First-principles data

Task: estimate the r2SCAN + spin-orbit coupling result for WFeO4Cl in P4/nmm.
Answer: Fe orbital magnetic moment (spin quantization axis along c) 0.004 μB and Cl orbital magnetic moment (spin quantization axis along c) 0.001 μB

Q: What does r2SCAN give for K3RbAs2O5 in Cm?
A: The energy above the hull (EAH) is 27 meV per atom, the cohesive energy (E_coh) is 3.83 eV per atom and the mass density is 3.29 g/cm3.

Task: estimate the PBEsol result for AlRhRuHf in F-43m.
Answer: average volume per atom 15 Å^3/atom

Q: What does r2SCAN give for Mo2Nb6Ta in C2/m?
A: The modulus of the molybdenum nuclear quadrupole coupling e²Qq/h is 0.635 MHz and the highest nuclear quadrupole resonance frequency of molybdenum is 0.179 MHz.

Q: What does r2SCAN give for MnCeSi2 in Cmcm?
A: The volume dependence of the magnetic moment, ∂ln m/∂ln V is 0.95 and the bulk modulus −V(∂P/∂V) is 84.1 GPa.

Q: What does r2SCAN+rVV10 give for hexagonal MgB2(0001) on rhombohedral Al2O3(0001)?
A: The shortest distance across the interface is 1.39 Å and the dipole potential step across the interface is 1.44 eV.

Task: estimate the optB86b-vdW result for Ni3Si in Pm-3m.
Answer: net spin moment 0.0 Bohr magnetons per atom

Q: What does HSE06 give for Al2PtCo3Ir2 in Pmmm (+1% biaxial strain in the (001) plane, other dimensions held)?
A: The calculated E_gap is 0.0 eV.

Q: What does r2SCAN+rVV10 give for HgAc2O2 in I4/mmm?
A: The ε_2^inter(3 eV) is 1.8 and the ε_2^inter(5 eV) is 4.8.

Task: estimate the r2SCAN with HSE06 band edges result for Zr substituting for Lu in beta-lutetium pyrosilicate.
Answer: E_ZPL (hole capture, initial charge 0) 5.25 eV, reorganization energy for hole capture by the q = 0 defect 1.10 eV, average vibrational quantum for hole capture by a center of charge 0 78 meV, lower-bound estimate of the Huang–Rhys parameter S for hole trapping in charge state 0 14.0, crossing-point barrier for nonradiative multiphonon hole capture by the center in charge state 0 3.94 eV and emission maximum assuming radiative hole capture by a center of charge 0 4.16 eV

Q: What does r2SCAN+rVV10 give for orthorhombic NiSi(011) on zircon-type CaCrO4(110) (remark: this method failed a lab check: work of separation)?
A: The separation work is 1.65 J/m².

Task: estimate the r2SCAN result for ordered ZnSe0.5Te0.5 in P3m1.
Answer: average volume per atom 26 Å^3/atom

Task: estimate the MS2 result for Al5CuZr in P4/mmm.
Answer: density of electronic states g(E) within roughly 0.2 eV on either side of the Fermi level 0.484 states/eV per atom

Task: estimate the PET-OMAD-S (machine-learned potential) result for ZrTaMo2 in Fm-3m.
Answer: arithmetic mean of the Voigt and Reuss shear moduli 29.11 GPa, polycrystalline Young's modulus (Hill) 82.68 GPa, C11 239.7 GPa, C12 139.6 GPa, C44 19.92 GPa and Poisson's ratio from the Hill-averaged bulk and shear moduli 0.420

Task: estimate the HSE06 result for GaFe2C in P-6m2 (-3% biaxial strain in the (10-10) plane, other dimensions held).
Answer: net spin moment 0.0 Bohr magnetons per atom

Task: estimate the rMS-RPBEl result for Si5C3 in R3m (+1% uniaxial strain along [0001]).
Answer: density of electronic states g(E) within roughly 0.2 eV on either side of the Fermi level 0.161 states/eV per atom

Task: estimate the r2SCAN+U result for a random alloy of BiFe0.75Al0.25O3 in R3c.
Answer: mean magnitude of m_s(Fe) inside atomic spheres 3.89 μB and mean magnitude of m_s(O) inside atomic spheres 0.06 μB

Task: estimate the HSE06 result for CdAg2SiO4 in I-4.
Answer: average volume per atom 14 Å^3/atom

Q: What does r2SCAN give for BiCu2Sc5 in I4/mcm?
A: The principal component of the electric field gradient at the copper site is 4.18 ×10²¹ V/m², the EFG asymmetry parameter η at the Cu site is 0.28, the modulus of the copper nuclear quadrupole coupling e²Qq/h is 22.2 MHz, the highest nuclear quadrupole resonance frequency of copper is 11.3 MHz, the principal component of the electric field gradient at the bismuth site is -13.2 ×10²¹ V/m² and the EFG asymmetry parameter η at the Bi site is 0.00.

Task: estimate the HSE06 result for NbCoCs2S4 in P-1.
Answer: calculated E_gap 2.5 eV

Task: estimate the r2SCAN result for Au4Li15 in I-43d.
Answer: bulk modulus 30 GPa

Q: What does DD-RSH-CAM give for interstitial Ge in CaGe2O5 in P-1 (remark: further charges may be stable)?
A: The (+4/+2) transition level above the valence band is 3.76 eV, the (+4/+2) transition level below the conduction band is 2.59 eV, the (+2/0) transition level above the valence band is 4.86 eV and the (+2/0) transition level below the conduction band is 1.49 eV.

Q: What does r2SCAN give for InSiO3 in P-31m?
A: The maximum polar-mode LO frequency ω_LO is 921 cm-1.

Q: What does PBEsol give for ScLiC in F-43m (remark: doubtful)?
A: The static dielectric constant is 19.